Simulation summary

DFT-LDA run on tetragonal GaCuLaGe2 (I4mm, #107) finished: unit cell volume (10 atoms) = 183.6 Å³
r2SCAN+rVV10 run on orthorhombic FrGeH3 (Pmn2_1, #31) finished: unit cell volume = 199.4 Å³, number of atoms in the cell = 10
PET-OMat-S (machine-learned potential) run on monoclinic In2Au3Pd2Ge3 (P2/m, #10) finished: unit cell volume = 196.6 Å³, number of atoms in the cell = 10
DFT-LDA run on cubic InPtTiLi (F-43m, #216) finished: unit cell volume (16 atoms) = 241.2 Å³, volume per atom = 15.07 Å³
r2SCAN+rVV10 run on orthorhombic SnPrNaSe3 (Imm2, #44) finished: unit cell volume (12 atoms) = 328.2 Å³
optB88-vdW run on orthorhombic IrGe (Pnma, #62) finished: unit cell volume (8 atoms) = 131.0 Å³, volume per atom = 16.38 Å³
r2SCAN meta-GGA run on orthorhombic Sc3La13 (Amm2, #38) finished: unit cell volume = 1144 Å³, number of formula units Z = 2
r2SCAN meta-GGA run on orthorhombic samarium tantalum oxynitride (SmTaON2) (Pmn2_1, #31) finished: unit cell volume = 253.8 Å³, number of formula units Z = 4